Al1 Ba6 In3 O12 (#38) | PBEsol | cell volume V: 721.8 Å³ | number of formula units Z: 2 | volume per atom: 16.40 Å³
Mo1 O4 W1 (#187) | PBE+D3(BJ) | unit cell volume (6 atoms): 69.01 Å³ | volume per atom: 11.50 Å³